First-principles data

Q: What does r2SCAN meta-GGA give for hexagonal Ba$_{2}$Be$_{2}$O(BO$_{3}$)$_{2}$ [P$\bar{6}$c2, No. 188]?
A: The distance between the nearest boron and oxygen atoms is 1.38 Å, the distance between the nearest beryllium and oxygen atoms is 1.59 Å and the distance between the nearest barium and oxygen atoms is 2.70 Å.